r²SCAN gives YZnSi (I-4m2) a volume of the conventional unit cell (Z = 4) of 235.0 Å³. PBEsol predicts that In$_{2}$Au$_{4}$SbBi (F222) has a cell volume V of 738.1 Å³, a number of atoms in the cell of 32 and a volume per atom of 23.07 Å³. r²SCAN predicts that Zr$_{6}$IrBiSb (P-62c) has a unit cell volume of 400.6 Å³ and a number of formula units Z of 2. r²SCAN predicts that SrS2 (C2/c) has a conventional cell volume of 308.3 Å³ and a number of atoms in the cell of 12.